| formula | symmetry | theory | volume [Å³ per atom] |
|---|---|---|---|
| C₄H₉PO₄Se | Pc | MACE-MPA-0+D3(BJ) (machine-learned potential) | 12 |